* (1 0 0)-oriented Sr2Ca3Sb4 surface (#14), Sb termination above Sr: r2SCAN+rVV10 surface energy per unit area 0.73 J/m²
* CaSiSe3 (#14): HSE06 computed bandgap energy 2.76 eV
* KCeVS4 (#11): r2SCAN+rVV10 volume magnetization μ_0M 0.13 T, P(E_F) 100 %
* ordered Hf0.5Zr0.5Br4 (#3): LDA mean atomic volume 27.8 A^3/atom
* Cs2Pt3S4 (#69), hole transport: HSE06+SOC (S²σ/τ)_max at T = 300 K subject to abs(S) ≥ 100 μV/K 6.8 ×10¹⁰ W/(m K² s)
* SrPb2Se3 (#71): r2SCAN shifted to the HSE06 gap+SOC computed energy difference ΔE (absorption onset minus band gap) 0.08 eV, energy at which direct absorption first reaches 10 per micrometre 1.68 eV, coefficient of direct absorption for 589 nm light 23 per μm, ideal solar cell efficiency η (thickness L = 0.5 μm, direct absorption) 30.4 %
* H3SBr (R3m): HSE06+BSE E_B of the lowest-lying direct exciton 0.796 eV, E_opt (first bright exciton) 4.975 eV, real part of the complex refractive index at 589 nm with excitonic effects 2.192
* marrite (AgPbAsS3), sulfur vacancy (VS), Wyckoff 4e, x = 0.28, y = 0.05, z = 0.16: HSE06 (2+/0) CTL above the VBM 0.88 eV, (2+/0) CTL below the CBM 1.20 eV
* SnF4(001) covered by TiRu(100): r2SCAN+rVV10 with HSE06 band edges (remark: this method failed a lab check: a barrier's change between two metals on one substrate) E_c − E_F at the interface 0.01 eV, E_F − E_v at the interface 5.53 eV
* CoSi64 (#215): r2SCAN Co atomic magnetic moment μ(Co) 1.13 μB
* CdO(100) grown on SrTiO3(100): r2SCAN+rVV10 work of separation W_sep 1.58 J/m², shortest nearest-neighbor distance across the interface 2.12 Å, interface dipole -1.38 eV
* MoNi2Si3 (#26), neutral nickel vacancy (VNi) (next to 3 Mo, 2 Ni and 5 Si), 24-atom simulation cell: OFR2 electronic density of states near the Fermi level (within about 0.4 eV) 0.302 states/eV per atom